DFT results

Q: What does PBEsol+DMFT give for VMoFe (#129)?
A: The γ is 38.70 mJ/(mol K²).

Task: estimate the DFT (PBEsol) result for PtS (P42/mmc).
Answer: coefficient of linear expansion at room temperature averaged over the three principal axes 3.356 ×10⁻⁶ K⁻¹, average Grüneisen parameter at room temperature 0.714, molar heat capacity at constant pressure and 300 K 43.16 J/(mol K) and entropy at 298.15 K 56.32 J/(mol K)
As measured, PtS (P42/mmc) has a heat capacity of 43.4 J/(mol K) (cooperite (B17), 298 K) and a standard entropy of 13.16 cal/(mol K) (cooperite, 298.15 K).

Q: What does r2SCAN meta-GGA give for Fe4Co3 (Cm)?
A: The energy above hull (E_hull) is 61 meV atom⁻¹, the cohesive energy is 4.83 eV per atom, the total DOS at the Fermi energy is 0.41 per eV per atom, the band-structure Sommerfeld coefficient γ_band is 6.86 mJ/(mol K²) and the mass per unit volume is 8.31 g/cm3.

Q: What does r2SCAN meta-GGA give for amorphous tungsten-niobium (64 at.% W and 36 at.% Nb) (remark: a learned potential made the glass; some cells are partly ordered)?
A: The D(EF) is 0.78 per eV per atom and the unrenormalized Sommerfeld coefficient γ is 2.2 ×10⁻⁴ k_B/K per atom.

Task: estimate the r2SCAN meta-GGA result for TiMn₂Co (#216).
Answer: energy above hull (E_hull) 105 meV atom⁻¹, cohesive energy 4.10 eV per atom, total DOS at the Fermi energy 0.45 per eV per atom, band-structure Sommerfeld coefficient γ_band 4.20 mJ/(mol K²) and mass per unit volume 6.70 g/cm3

Task: estimate the r2SCAN, harmonic, at constant volume result for α-Zr₅Si₄.
Answer: CV(298 K) from r2SCAN harmonic phonons 199.8 J/(mol K)

Task: estimate the r2SCAN+rVV10 result for Ti₃TaS₈ (#166).
Answer: energy above hull (E_hull) 7 meV atom⁻¹, cohesive energy 5.41 eV per atom, total DOS at the Fermi energy 0.37 per eV per atom, band-structure Sommerfeld coefficient γ_band 10.6 mJ/(mol K²), mass per unit volume 4.05 g/cm3 and formation enthalpy with spin-orbit coupling -1.437 eV per atom

Q: What does r2SCAN meta-GGA give for Pd3Pt4Al (I4/mmm)?
A: The energy above hull (E_hull) is 4 meV atom⁻¹, the cohesive energy is 5.21 eV per atom, the total DOS at the Fermi energy is 1.06 per eV per atom, the band-structure Sommerfeld coefficient γ_band is 20.00 mJ/(mol K²), the mass per unit volume is 15.76 g/cm3 and the formation enthalpy with spin-orbit coupling is -0.371 eV per atom.

Q: What does PBEsol+DMFT give for the TaNi₄P₂ (001) surface (#136) (7.0 Å thin film)?
A: The γ is 15.512 mJ/(mol K²).

Q: What does PBEsol+DMFT give for Co₂Ni₃Pt₃Al₄ (#6) (under an applied pressure of 15 GPa)?
A: The γ is 33.91 mJ/(mol K²).

Task: estimate the PBEsol+DMFT result for LuNb2Al4 (I4/mmm).
Answer: γ 7.483 mJ/(mol K²)

Task: estimate the PBEsol+DMFT result for Cr₃Cu (#194).
Answer: γ 12.156 mJ/(mol K²)